Compound; Space group; Method; Remark; Result
LuMnB2; Pnma; r2SCAN; -; volume of the unit cell (16 atoms) 185.4 Å³
orthorhombic Ag2AsIn; Pmm2; r2SCAN+rVV10; -; "unit cell volume 1799 Å³; number of formula units Z 20"
tetragonal Co2Mg3Rh2Ti; P-4m2; r2SCAN; -; volume of the unit cell (Z = 1) 111.0 Å³
orthorhombic tungsten diarsenide; Cmc2_1; PET-OMat-S (machine-learned potential); -; unit cell volume (12 atoms) 209.1 Å³
RbCuZrSe3; Cmcm; HSE06; -; "volume of the conventional unit cell 618.0 Å³; number of atoms in the cell 24; volume per atom 25.75 Å³"
chalcopyrite magnesium silicon arsenide; I-42d; r2SCAN+rVV10; -; "cell volume V (16 atoms) 371.0 Å³; volume per atom 23.19 Å³"
rhombohedral HgS2Zn; R-3m; LDA; -; volume of the unit cell (hexagonal axes, 12 atoms) 210.0 Å³
monoclinic CdMnTe2; Cm; r2SCAN; -; "unit cell volume 267.4 Å³; number of formula units Z 2"
rhombohedral Ce3Cs4Te8Th; R-3m; r2SCAN+rVV10; -; cell volume (hexagonal axes, 48 atoms) 2005 Å³
orthorhombic germanium(II) sulfide; -; rev-vdW-DF2; -; unit cell volume (8 atoms) 166.5 Å³
galena (lead monosulfide); Fm-3m; PBEsol; -; "conventional cell volume 205.6 Å³; number of atoms in the cell 8; volume per atom 25.70 Å³"
C12H16BN6NaS3; P-1; r2SCAN+rVV10; -; cell volume (Z = 2) 825.2 Å³
trigonal AsTe; P-3m1; r2SCAN+rVV10; -; volume of the unit cell (12 atoms) 320.9 Å³
CsLiZn3O4; Cm; r2SCAN; -; "volume of the unit cell 236.7 Å³; number of atoms in the cell 18; volume per atom 13.15 Å³"
rutile vanadium(IV) oxide; -; PBE; -; "volume of the conventional unit cell (Z = 2) 60.37 Å³; volume per atom 10.06 Å³"
Dy3Rh2In3; P-62m; r2SCAN; -; "unit cell volume (Z = 1) 180.1 Å³; volume per atom 22.51 Å³"
monoclinic N4Si2Sn; P2_1/m; MACE-MPA-0 (machine-learned potential); -; unit cell volume (Z = 2) 176.5 Å³
orthorhombic MoSiTa; Pnma; PET-MAD-S 1.6 (machine-learned potential); -; cell volume V (Z = 4) 184.5 Å³
orthorhombic Na2PtSe2; Cmc2_1; vdW-DF-cx; -; unit cell volume (Z = 4) 451.8 Å³
BaRu2Ge2; I4/mmm; r2SCANh; -; unit cell volume (10 atoms) 212.0 Å³
austenite (elemental iron); -; r2SCAN; "not the ground state; doubtful"; "unit cell volume 49.17 Å³; number of atoms in the cell 4"
tetragonal Ba2NbO6Sn; P4/mmm; PBE; -; "volume of the unit cell 154.6 Å³; number of formula units Z 1"
B2 RuTi; Pm-3m; PBEsol+SOC; -; "volume of the unit cell (2 atoms) 28.21 Å³; volume per atom 14.11 Å³"
orthorhombic Cs2KLi3O12Se3; Imm2; SevenNet-0 (machine-learned potential); -; cell volume (Z = 2) 848.7 Å³